Computed values

According to r2SCAN shifted to the HSE06 gap, YVRh2Bi2 [Pmn21] has a refractive index along the a axis at 589 nm of 5.44, a refractive index along the b axis at 589 nm of 5.57 and a refractive index along the c axis at 589 nm of 5.01. At the r2SCAN+U shifted to the HSE06 gap level, monoclinic ilvaite CaFe₃Si₂O₈(OH) shows a refractive index along the a axis at 589 nm of 1.26, a refractive index along the b axis at 589 nm of 1.92 and a refractive index along the c axis at 589 nm of 1.93. Experiment gives it a refractive index of 1.89 (ilvaite, at 589 nm, mean index). At the r2SCAN shifted to the HSE06 gap level, the strontium yttrium tantalum oxide Sr₂YTaO₆ [#87] shows a refractive index at 589 nm (E ⊥ c) of 1.99 and a refractive index along the c axis at 589 nm of 2.01. At the r2SCAN+rVV10 shifted to the HSE06 gap level, PoCl₃F [#12] shows a refractive index at 589 nm for light polarized at 27° to a of 1.96, a n(589 nm) at 53° from c of 2.03 and a refractive index along the b axis at 589 nm of 2.33. According to r2SCAN shifted to the HSE06 gap with spin–orbit coupling, Sillén-type BaBiO2Br [Cmcm] has a refractive index along the a axis at 589 nm of 2.11, a refractive index along the b axis at 589 nm of 2.01 and a refractive index along the c axis at 589 nm of 2.16. According to r2SCAN+U+rVV10 shifted to the HSE06 gap, the gadolinium manganese chloride GdMnCl₆ [#5] has a n(589 nm) at 45° from c of 1.87, a refractive index along the b axis at 589 nm of 1.90 and a refractive index at 589 nm for light polarized at 26° to a of 2.18. At the r2SCAN shifted to the HSE06 gap level, the barium calcium americium oxide Ba₂CaAmO₆ [#14] shows a n(589 nm) at 51° from c of 2.19, a refractive index along the b axis at 589 nm of 2.23 and a refractive index at 589 nm for light polarized at 16° to a of 2.25. At the r2SCAN+rVV10 shifted to the HSE06 gap level, RhSeBr [C2/m] shows a RI (589 nm, ⊥ bc plane) of 3.48, a refractive index along the c axis at 589 nm of 4.01 and a refractive index along the b axis at 589 nm of 4.01. At the r2SCAN shifted to the HSE06 gap level, the magnesium oxide MgO [#72] shows a refractive index along the a axis at 589 nm of 1.65, a refractive index along the b axis at 589 nm of 1.64 and a refractive index along the c axis at 589 nm of 1.63. Experimentally, MgO (Fm-3m) has a refractive index of 1.737 (polycrystal, at 587.6 nm, hot-pressed) and a refractive index of 1.7 (infrared material).